Formula, Space group, Functional, Volume of the conventional unit cell (Z = 1) [Å³]
trigonal Sc2HfHg3C2, P-3m1, r2SCAN+rVV10, 141.0